First-principles data

Crystal	Symmetry	Case	Theory	Mean surface energy [J/m²]	Mean tensile surface stress averaged over directions [N/m]
V2FeSe4	Cm	(2 0 -1) facet, Se termination above Se and V and, on the other side, Se termination above Se and Fe	r2SCAN meta-GGA	0.25	1.4
Ir6WTa	P-6m2	(10-11) facet, TaIr termination above 2 Ir and, on the other side, WIr termination above 2 Ir	r2SCAN meta-GGA	3.45	3.6
AuCaSi	Imm2	(0 0 1) facet, a half layer of Ca termination above 2 Au and, on the other side, a half layer of Ca termination above Ca and 2 Si	r2SCAN meta-GGA	1.19	0.5
Mn	I-43m	(2 1 1) facet, 4 Mn (out of 6 Mn) termination above 2 Mn and, on the other side, 2 Mn (out of 6 Mn) termination above Mn	r2SCAN meta-GGA	1.67	1.4
HfRhCu2	I4/mmm	(001) surface, ending in HfRh over 2 Cu and, on the other side, ending in 2 Cu over HfRh	r2SCAN meta-GGA	2.12	2.1
Zn5V4	I4/mmm	(1 1 0) facet, V2Zn termination above V2Zn and, on the other side, 3 Zn termination above V2Zn	r2SCAN meta-GGA	1.66	0.7
Zn3AuSr	I4mm	(0 0 1) facet, Zn termination above 2 Zn and, on the other side, Sr termination above Au	r2SCAN meta-GGA	0.97	0.5
half-Heusler NiMgSb	-	(1 1 1) facet, Sb termination above Ni and, on the other side, Mg termination above Ni	r2SCAN meta-GGA	1.09	-0.2
cubic Laves phase Ir2Gd	-	(1 0 0) facet, Gd termination above 2 Ir and, on the other side, 2 Ir termination above Gd	r2SCAN meta-GGA	2.16	2.4